Computed values

- monoclinic CuPtTeO₆ in C2/c: DFT (r2SCAN) magnetization M 0.0 μ_B/atom
- Cs2RhF6 in P-3m1: DFT-PBEsol volumetric mass density 4.865 g/cm3, mean NN distance 2.185 Å, a 6.148 Å, c lattice constant 5.033 Å, average distance from the Rh site to its 6 nearest neighbors 1.922 Å [lab value: a = 6.2, c = 5.01 Å (trigonal, X-ray diffraction)]
- spinel LiCrGeO₄ in Imma: hybrid DFT (HSE06) E_f -2.1 eV/atom
- hexagonal Ti₅Ru in P6₃/mmc: DFT (r2SCAN) resistivity–mean free path product along the worst axis 21.1 ×10⁻¹⁶ Ω m², spin polarisation of the current -14 %